Task: estimate the GFN1-xTB (tight binding) result for In4P3Bi (space group #121).
Answer: unit cell volume 478.2 Å³ and number of atoms in the cell 16

Q: What does mBEEF give for RhMgLiH6 (space group #216)?
A: The unit cell volume is 282.2 Å³, the number of formula units Z is 4 and the volume per atom is 7.838 Å³.

Q: What does revTPSS give for LaIrGe (space group I41md)?
A: The unit cell volume is 267.1 Å³, the number of formula units Z is 4 and the volume per atom is 22.26 Å³.

Q: What does PET-OMAD-S (machine-learned potential) give for GaIn2P2As (space group #8)?
A: The unit cell volume (Z = 4) is 586.7 Å³.

Q: What does DFT-r2SCAN give for CsSb (space group #14)?
A: The unit cell volume is 767.8 Å³ and the number of atoms in the cell is 16.

Q: What does DFT-PBEsol give for HfSb2 (space group #139)?
A: The unit cell volume (6 atoms) is 132.9 Å³.

Task: estimate the DFT-PBE result for LaNi2P2 (space group I4/mmm).
Answer: unit cell volume (Z = 2) 155.7 Å³

Task: estimate the DFT (LDA) result for MnNb2Ta (space group #71).
Answer: unit cell volume (Z = 2) 124.3 Å³ and volume per atom 15.54 Å³

Task: estimate the DFT-r2SCAN result for CuBa16Ge15Si16 (space group #146).
Answer: unit cell volume (hexagonal axes) 3816 Å³ and number of formula units Z 3

Q: What does DFT-r2SCAN give for SnIn4Pt6Nb2Hf4Sb (space group #5)?
A: The unit cell volume is 756.4 Å³ and the number of formula units Z is 2.

Task: estimate the DFT-PBE result for MnGeTe3 (space group #148).
Answer: unit cell volume (hexagonal axes, Z = 6) 876.6 Å³

Task: estimate the MS-B86bl result for MoTa7 (space group #123).
Answer: unit cell volume (8 atoms) 139.5 Å³ and volume per atom 17.44 Å³

Q: What does DFT (LDA) give for RuLaSrBaO6 (space group #216) (remark: not the ground state)?
A: The unit cell volume is 594.1 Å³ and the number of atoms in the cell is 40.

Task: estimate the DFT-PBEsol result for Zr3Mn3Ge2Si (space group P-62m).
Answer: unit cell volume (Z = 1) 140.5 Å³

Task: estimate the SCAN+rVV10 result for Bi2Se3 (space group #12).
Answer: unit cell volume (10 atoms) 288.8 Å³ and volume per atom 28.88 Å³

Task: estimate the DFT-r2SCAN result for Sr3GaN3 (space group P63/m).
Answer: unit cell volume 268.5 Å³ and number of atoms in the cell 14

Task: estimate the PET-OMAD-S (machine-learned potential) result for ZnPb3STe2Se (space group #6).
Answer: unit cell volume 238.3 Å³, number of atoms in the cell 8 and volume per atom 29.78 Å³

Task: estimate the r2SCAN+rVV10 result for NbCrCoNiO6 (space group #148).
Answer: unit cell volume (hexagonal axes) 616.2 Å³, number of formula units Z 6 and volume per atom 10.27 Å³

Q: What does r2SCAN+D3(BJ) give for HfTi2O (space group Cmmm)?
A: The unit cell volume (8 atoms) is 114.1 Å³.

Q: What does PET-MAD-S 1.6 (machine-learned potential) give for In2Ca3Ge (space group #65)?
A: The unit cell volume (12 atoms) is 322.9 Å³.

Task: estimate the DFT-r2SCAN result for Ag2Pd5Hf13 (space group #123).
Answer: unit cell volume 389.8 Å³ and number of formula units Z 1

Task: estimate the DFT-r2SCAN result for AuBa4LiO6 (space group #63).
Answer: unit cell volume 856.8 Å³ and number of atoms in the cell 48

Task: estimate the rev-vdW-DF2 result for Ti2GaN (space group P63/mmc).
Answer: unit cell volume (Z = 2) 103.2 Å³

Task: estimate the DFT-PBEsol result for CrPtSb2 (space group #164).
Answer: unit cell volume (4 atoms) 80.31 Å³

Task: estimate the SevenNet-0 (machine-learned potential) result for AgPdZrMg (space group #216).
Answer: unit cell volume (16 atoms) 295.2 Å³

Task: estimate the r2SCAN+rVV10 result for InMg3 (space group #194).
Answer: unit cell volume (Z = 2) 176.2 Å³

Q: What does DFT-PBEsol give for Ga6P3As2Sb (space group #156)?
A: The unit cell volume is 267.2 Å³ and the number of formula units Z is 1.

Task: estimate the r2SCAN+rVV10 result for Bi3Y6SbTe2 (space group #12).
Answer: unit cell volume (Z = 2) 723.8 Å³

Task: estimate the DFT-PBEsol result for Co2YGe2 (space group #139).
Answer: unit cell volume (Z = 2) 152.5 Å³ and volume per atom 15.25 Å³

Q: What does PET-OMat-S (machine-learned potential) give for Sc4CP2 (space group I4/mmm)?
A: The unit cell volume is 250.4 Å³ and the number of formula units Z is 2.

Task: estimate the DFT-r2SCAN result for Ca2NbBiO6 (space group R3).
Answer: unit cell volume (hexagonal axes) 433.5 Å³ and number of formula units Z 3

Q: What does DFT-r2SCAN give for IrCuGaAl (space group Cmme)?
A: The unit cell volume (16 atoms) is 214.2 Å³.